We ran r2SCAN meta-GGA on Mn2Fe5AuN7 in R3m and found that its total magnetic moment per formula unit is 0.00 μB.
When Sc3SiS2 in Immm, orthorhombic is calculated with r2SCAN meta-GGA, the magnetic moment is 0.00 μB per formula unit.
When silver ruthenium fluoride (AgRuF6) in P42/mcm, tetragonal is calculated with r2SCAN+rVV10, the total moment μ_tot is 0.00 μB per formula unit.
We ran HSE06 hybrid DFT on CrVSe4 in Imma (remark: another spin order may be lower) and found that its magnetic moment is 3.60 μB per formula unit.
We ran r2SCANh on zinc indium tin phosphide (ZnIn2SnP4) in I-4, tetragonal and found that its total magnetic moment is 0.00 μB/formula unit.
We ran BEEF-vdW on the Ta-Mo-Ir-Co compound TaMoIr2Co4 in Cmmm, orthorhombic (remark: another spin order may be lower) and found that its net moment per formula unit is 1.14 μB.
We ran r2SCAN meta-GGA on Zr4C3O in Pm-3m and found that its total magnetic moment is 0.00 μB per formula unit.
We ran GGA-PBEsol on K2VI3F in Immm (remark: another spin order may be lower) and found that its net magnetic moment is 3.00 μB/formula unit.
We ran r2SCAN meta-GGA on silver iridium fluoride (AgIrF6) in I-4m2, tetragonal and found that its magnetic moment is 0.00 μB/formula unit.
We ran r2SCAN+rVV10 on Cs2WO4 (cesium tungstate) in Cmcm, orthorhombic and found that its magnetic moment per formula unit is 0.00 μB.
When the Co-Ni-Zn compound Co2Ni3Zn5 in Cmmm, orthorhombic is calculated with r2SCAN meta-GGA, the net magnetic moment per f.u. is 0.00 μ_B.
We ran r2SCAN meta-GGA on the Cr-Ag-Al compound CrAgAl2 in P4/mmm, tetragonal and found that its net moment per formula unit is 0.00 μB.